First-principles data

When PdGa(110)/MnAl(001) is calculated with r²SCAN+rVV10, the separation work is 3.09 J m-2, the shortest distance across the interface is 2.46 angstrom and the contact potential difference Φ(PdGa) − Φ(MnAl) is 0.77 eV.
When Ba$_3$TaAs$_3$O (Pnma, #62) is calculated with r²SCAN+rVV10, the maximum phonon frequency is 696 cm^-1, the highest zone-centre LO frequency is 696 cm^-1, the average phonon frequency is 157 cm^-1, the Debye temperature θ$_D$ from the average phonon frequency is 302 K, the widest gap in the phonon density of states is 330 cm^-1 and the E$_{ZPE}$ is 29.3 meV atom⁻¹.
When Y4ZnIn (P4/mmm) is calculated with r²SCAN, the In 5p orbital occupancy per atom is 2.4 and the centre of gravity of the occupied In 5p states with respect to the Fermi energy is -1.87 eV.
We ran r²SCAN on PaPt$_5$ (F$\bar{4}$3m, #216) and found that its theoretical E$_g$ (with SOC) is 0.00 eV.
We ran r²SCAN+U on Cu4Fe2O5 (C2) and found that its maximum local magnetic moment is 3.64 μ_B, its μ$_{0M}$ is 0.00 T and its FM stabilisation energy against the most favourable competing order is -284.9 meV per magnetic atom.
We ran r²SCAN+rVV10 on AlOCl (Pmmn, #59) and found that its STH binding energy is 0.77 eV and its position of the hole polaron level relative to the valence band edge is 2.43 eV.
When NiRhSn$_2$ (Pnnm, #58) is calculated with r²SCAN, the lightness in the CIE L*a*b* color space is 78, the CIELAB red-green coordinate a* is 3, the color parameter b* is 5 and the CIELAB chroma is 6.
We ran r²SCAN on Pd2AuIn2 (P4/mbm) and found that its atomic volume is 18.2 Å³ per atom.
We ran r²SCAN on the (30$\bar{3}$1) face of BaMg$_3$Zn$_2$ (P6/mmm, #191) and found that its work function φ is 3.08 eV.
We ran r²SCAN on MnFe$_2$Al$_3$ (Pmmm, #47) and found that its atomic volume is 13.2 Å³ per atom.
We ran r²SCAN on Y6C2OS3 (C2/m) and found that its C$_{abs}$/V of a small sphere in water (400–700 nm) is 14 μm²/μm³ and its C$_{abs}$/V of a small sphere in water (700–1350 nm) is 23 μm²/μm³.
We ran r²SCAN on ZnGa$_2$STe$_2$Se (P1, #1) and found that its lowest zone-center optical phonon frequency (negative if imaginary) is 67.25 cm^-1, its mean electronic dielectric constant ε$_∞$ is 7.577 and its static refractive index n(0) averaged over directions is 2.753.